DFT results

KPaO3 [R-3c, no. 167] by r²SCANh -> cell volume (hexagonal axes) 490.2 Å³, number of formula units Z 6